Calculated properties

Compound & Symmetry & Method & Result \\
\hline
Pb3Li2Cl8 & C2/m & HSE06 & calculated smallest direct gap 4.33 eV; calculated band gap with SOC 3.81 eV; calculated minimum vertical band gap in the presence of SOC 3.81 eV \\
Pb2TeO6 & P-31c & r²SCAN shifted to the HSE06 gap & ordinary refractive index at 589 nm 2.25; c-axis refractive index at 589 nm 2.24 \\